First-principles data

Within PBEsol, AlHf3C in Cmcm, No. 63 is found to have a unit cell volume (20 atoms) of 339.5 Å³ and a volume per atom of 16.97 Å³.
Within r2SCAN, Pt2Sr2BBr2 in I4/mmm, No. 139 is found to have a unit cell volume (14 atoms) of 335.9 Å³.
Within r²SCAN+rVV10, VFe2Se3 in Pmmn, No. 59 is found to have a unit cell volume of 243.5 Å³ and a number of atoms in the cell of 12.
copper disulfide in Pnnm, No. 58 was studied in MS0, where its unit cell volume equals 98.76 Å³ and its number of atoms in the cell equals 6.
SnCd2La5 in I4/mcm, No. 140 was studied in r2SCAN, where its unit cell volume equals 1037 Å³ and its number of formula units Z equals 4.
Within r2SCAN, ZrGa2In in P4/mmm is found to have a unit cell volume of 75.57 Å³ and a number of formula units Z of 1.
PtPdTi2Ge2 in P-4m2, No. 115 was studied in optB88-vdW, where its volume of the conventional unit cell (6 atoms) equals 106.9 Å³ and its volume per atom equals 17.82 Å³.
Within PET-OMAD-S (machine-learned potential), MgCd2Br6 in P-3m1, No. 164 is found to have a conventional cell volume (9 atoms) of 251.6 Å³.
Within PBE, tetragonal double perovskite GaSr2SbO6 is found to have a conventional cell volume (Z = 2) of 254.0 Å³.
Within PBEsol, Pb2AgClBr4 in C2/m, No. 12 is found to have a unit-cell volume (16 atoms) of 431.4 Å³.
tetragonal manganese mononitride was studied in PBEsol, where its unit cell volume (4 atoms) equals 34.03 Å³.
Within rVV10, SnTaZrSe6 in P3m1, No. 156 is found to have a unit cell volume of 227.7 Å³ and a number of formula units Z of 1.
Within PBE+U, BaMg2V2O8 in R-3 is found to have a unit cell volume (hexagonal axes) of 523.0 Å³ and a number of atoms in the cell of 39.
Within r2SCAN, NiCo2Ta2Ge in Cmcm, No. 63 is found to have a conventional cell volume (24 atoms) of 312.5 Å³.
Within SCAN, tetragonal rutile tin dioxide is found to have a unit-cell volume of 72.32 Å³ and a number of formula units Z of 2.
Within r²SCAN+D3(BJ), SnMoS2Se2 in P-6m2, No. 187 is found to have a volume of the unit cell of 129.1 Å³ and a number of atoms in the cell of 6.
Within r²SCAN+U, Ni2MgO4 in I4_1/amd, No. 141 is found to have a cell volume V of 278.9 Å³ and a number of atoms in the cell of 28.
Within r2SCAN, Pd4CaP2 in P4_2/mnm, No. 136 is found to have a unit cell volume of 224.6 Å³, a number of atoms in the cell of 14 and a volume per atom of 16.04 Å³.
B2 FeCo was studied in PBE, where its conventional cell volume (2 atoms) equals 22.96 Å³ and its volume per atom equals 11.48 Å³.
Heusler InCo2Fe was studied in PET-OMat-S (machine-learned potential), where its volume of the conventional unit cell equals 213.1 Å³ and its number of atoms in the cell equals 16.
Ru4NbTa3 in I4/mmm, No. 139 was studied in MACE-MPA-0 (machine-learned potential), where its cell volume equals 256.7 Å³ and its number of formula units Z equals 2.
Within PET-OMAD-S (machine-learned potential), InAg6 in C2/m, No. 12 is found to have a unit cell volume (Z = 2) of 241.1 Å³ and a volume per atom of 17.22 Å³.
Within r2SCAN, scandium(III) sulfide in C2/m, No. 12 is found to have a cell volume V (Z = 4) of 425.5 Å³.
LaPb3 in Pm-3m was studied in rev-vdW-DF2, where its cell volume V (Z = 1) equals 125.6 Å³.
Sn2Sr3Ba3O2 in R-3m, No. 166 was studied in PBEsol, where its volume of the conventional unit cell (hexagonal axes) equals 873.6 Å³, its number of atoms in the cell equals 30 and its volume per atom equals 29.12 Å³.
Bi4Pt4ScY3 in P-43m, No. 215 was studied in r2SCAN, where its unit-cell volume (Z = 1) equals 294.4 Å³ and its volume per atom equals 24.53 Å³.
Within PET-OMat-S (machine-learned potential), NiFeY2 in P4/mmm, No. 123 is found to have a unit-cell volume (4 atoms) of 75.28 Å³.
Cd3Nb in Pm-3m, No. 221 was studied in r2SCAN, where its unit cell volume (Z = 1) equals 77.94 Å³ and its volume per atom equals 19.48 Å³.
ReLi4O4 in I4/m, No. 87 was studied in PBEsol, where its unit-cell volume equals 174.9 Å³, its number of atoms in the cell equals 18 and its volume per atom equals 9.719 Å³.
Within r2SCAN, ThCoC2 in Amm2 is found to have a unit cell volume of 105.0 Å³, a number of atoms in the cell of 8 and a volume per atom of 13.13 Å³.
Within PBEsol, W2CuAl5 in P4/mmm is found to have a conventional cell volume (8 atoms) of 115.7 Å³.
Within HSE06, Zn4MgTeO8 in P4_32_12, No. 96 is found to have a unit cell volume (56 atoms) of 626.6 Å³.